Compound, Space group, System, Theory, Remark, Result
Al0.6875Ga0.3125P/GaAs0.25P0.75 on Al0.9375Ga0.0625P(001), -, -, HSE06 with spin–orbit coupling, -, CBO (GaAs0.25P0.75 relative to Al0.6875Ga0.3125P) 0.422 eV; VBO (Al0.6875Ga0.3125P relative to GaAs0.25P0.75) -0.602 eV; calculated band gap of Al0.6875Ga0.3125P 2.223 eV; calculated band gap of GaAs0.25P0.75 2.044 eV
a-CaMgO2 on a 1L-MoS2 substrate, -, -, r2SCAN, a learned potential made the glass; this method failed its lab check, gate dielectric density 2.830 g/cm^3; ε_∞ of the gate dielectric 3.084
CaLa2FeO6, C2/m, -, r2SCAN+U, -, magnetic moment 0.00 μ_B/atom
In2Se3, "Imm2, no. 44", at 600 K, r2SCAN+rVV10, -, lattice thermal conductivity κ_L in the a direction 1.7 W/(m·K); lattice contribution to the b-axis thermal conductivity 0.79 W/(m·K); κ_L along c 0.76 W/(m·K)
LN-type TiZnO3, -, -1.5% uniaxial strain along [0001], r2SCAN+D3(BJ)-ATM, -, "frequency of the lowest Γ-point optical mode (negative values denote imaginary frequencies) 129.2 1/cm; mean high-frequency relative permittivity 5.587; n_avg (long-wavelength limit, mean over directions) 2.364; birefringence n_∥ − n_⊥ relative to the optic axis -0.150"
PtCs2S2, "Immm, no. 71", -, PBEsol, without LO-TO splitting, top zone-centre optical mode 346 1/cm
ZnCuAgGeTe4, "I-4, no. 82", -, r2SCAN with spin–orbit coupling, "The undoped crystal's own electrons and holes change the coefficient by 10 μV/K or more up to 10²⁰ per cm³ at 300 K, up to 10²⁰ at 600 K and up to 10²⁰ at 900 K, and the second set's often at heavier doping and lower temperature too. Those values, of which some even have their sign reversed, hang on the overlap, and on giving electrons and holes the same relaxation time. r2SCAN can close a real gap. HSE06 gives these bands a gap of 0.19 eV", "S (undoped, τ ∝ 1/DOS, 300 K) -26 μV/K; S (undoped, τ ∝ 1/DOS, 600 K) -32 μV/K; S (undoped, τ ∝ 1/DOS, 900 K) -25 μV/K"
HgLiKSe2, "I-4m2, no. 119", -, LDA, doubtful: it includes the strain energy of another functional's geometry, formation energy per atom -0.89 eV atom⁻¹
CuMnTeS, R3m, -, r2SCAN, -, volume scaling exponent of the magnetic moment 0.26; incompressibility K 58.6 GPa
CeP7, "P21/c, no. 14", -, r2SCAN, -, energy above the convex hull 0.0 meV per atom; E_coh 3.95 eV atom⁻¹; ρ 3.66 g/cm^3
In4BAs3Sb2, "R3m, no. 160", +0.5% biaxial strain in the (11-20) plane, r2SCAN, -, calculated E_gap 0.00 eV
ZrMnSr2Se5, "Cmc21, no. 36", -, r2SCAN+rVV10, -, average Bader volume per Sr atom 19.2 Å3; average Bader volume per Mn atom 14.1 Å3; average Bader volume per Zr atom 13.8 Å3; average Bader volume per Se atom 33.4 Å3